According to r2SCAN+U, K<sub>2</sub>PbNpCl<sub>8</sub> (P2/m, no. 10) has a hull distance of 64 meV per atom and a density of 3.26 g/cm3.
According to DFT-r2SCAN, Rb2Na2HgAs2 (R-3m) (on the lattice of K2Na2HgAs2) has a lowest zone-center optical phonon frequency (negative if imaginary) of 21.85 cm^-1.
At the DFT-r2SCAN level, Sr<sub>3</sub>PtCu (P2<sub>1</sub>/m, no. 11) shows an Im ε<sub>inter</sub> at ħω = 0.5 eV of 34, an Im ε<sub>inter</sub> at ħω = 0.75 eV of 22, an Im ε<sub>inter</sub> at ħω = 1 eV of 19, an Im ε<sub>inter</sub> at ħω = 1.25 eV of 16, an Im ε<sub>inter</sub> at ħω = 1.5 eV of 11 and an Im ε<sub>inter</sub> at ħω = 2 eV of 10.
At the DFT-r2SCAN level, Y2ZrB6 (P6/mmm) shows an rms group velocity of electrons at the Fermi energy of 6.39 10⁵ m/s, an unscreened plasma frequency along a of 5.04 eV, a b-axis plasma frequency of 5.04 eV and a plasma frequency along the c axis of 4.61 eV.
According to r2SCAN+U, Rb2Pu(BO3)2 (R-3m) has a magnitude of the Pu spin magnetic moment with spin-orbit coupling of 3.42 μ_B and a net spin magnetisation including spin-orbit coupling of 3.86 μB per formula unit.
According to DFT-HSE06, Sb on Si's site next to interstitial N in diamond cubic Si (Fd-3m) (remark: shallow levels aren't counted) has a maximum stable charge of 2 e and a lowest charge at which the defect is stable of 0 e.
At the r2SCAN+U level, Ni<sub>5</sub>Sb(PO<sub>4</sub>)<sub>6</sub> (R3, no. 146) shows a max. atomic-sphere spin moment m<sub>s</sub> of 1.84 μ_B.
At the DFT-r2SCAN level, TiMnIrGe (F-43m, no. 216) (at 300 K) shows a lattice thermal conductivity of 12 W m-1 K-1, an isotopically pure lattice thermal conductivity of 13 W m-1 K-1, a lattice contribution to the thermal conductivity with 100 nm grains of 8.0 W m-1 K-1, a lattice heat diffusivity of 4.4 mm²/s, a constant-volume volumetric heat capacity ρc_v of 2.85 MJ/(m³ K) and an anharmonic linewidth/frequency (heat-capacity-weighted, %) of 0.47.
According to DFT-r2SCAN, BaCuGe<sub>3</sub> (I4mm, no. 107) has a formation energy from the elements of -0.36 eV per atom.
At the DFT-r2SCAN level, CrRu<sub>2</sub>Ir<sub>5</sub> (Fmm2, no. 42) shows a modulus of the ruthenium nuclear quadrupole coupling e²Qq/h of 8.39 MHz.
According to DFT-r2SCAN, Cs2Zr(AsO4)2 (P-3) has an average volume per atom of 19.9 Å³/atom.
According to DFT-r2SCAN, B2 HfCo (Pm-3m) has a mean Hf Bader volume of 14.1 Å3 and a mean Co Bader volume of 17.7 Å3.
According to DFT-r2SCAN, Y2Ni2Pt5Ga (P4/mbm) has a N(E<sub>F</sub>) including spin-orbit coupling of 0.63 per eV per atom.
At the r2SCAN+rVV10 level, C<sub>8</sub>H<sub>20</sub>Cu<sub>3</sub>N<sub>2</sub>O<sub>14</sub>P<sub>4</sub> (P-1, no. 2) shows a mean vibrational wavenumber of the N sublattice of 791 cm^-1, a mean vibrational wavenumber of the H sublattice of 1707 cm^-1, a mean vibrational wavenumber of the Cu sublattice of 210 cm^-1, a mean vibrational wavenumber of the C sublattice of 819 cm^-1, a mean vibrational wavenumber of the P sublattice of 612 cm^-1 and a mean vibrational wavenumber of the O sublattice of 501 cm^-1.
According to DFT-r2SCAN, Zr2Ni12P7 (P-6) has a formation energy from the elements of -0.78 eV per atom.
At the DFT-r2SCAN level, monoclinic BiMnO<sub>3</sub> (C2/c, no. 15) shows a bulk modulus B<sub>0</sub> of 124 GPa.